DFT results

formula  space group  system  functional  remark  result
C20H26CoF8N4O10  P-1  (110) surface, ending in half a plane of H over F (out of OFH), O (out of COH), H (out of H2N), F (out of FH2), COH (out of C2OH), O, CoC2, O, C2O (out of C2OH) and FH2, from the bulk band edges  hybrid DFT (HSE06)  -  surface EA 1.43 eV
Ag4SeF2  Fdd2  -  DFT (r2SCAN)  -  interband part of Im ε(ω) at a photon energy of 0.5 eV 3.1; interband part of Im ε(ω) at a photon energy of 0.75 eV 3.0; interband part of Im ε(ω) at a photon energy of 1 eV 3.3; interband part of Im ε(ω) at a photon energy of 1.25 eV 3.5; interband part of Im ε(ω) at a photon energy of 1.5 eV 3.8; interband part of Im ε(ω) at a photon energy of 2 eV 5.5
Sc2ZrAgN  P4/mmm, No. 123  -  DFT (r2SCAN)  -  K_0 128 GPa
Ca3VN3  Cmcm, No. 63  O-for-N substitution, Wyckoff site 8g, x = 0.19, y = 0.62, z = 0.25, growth conditions minimizing the defect's E_form  r2SCAN with HSE06 band edges  further charges may be stable  formation energy (charge 0, Fermi level at VBM) 0.88 eV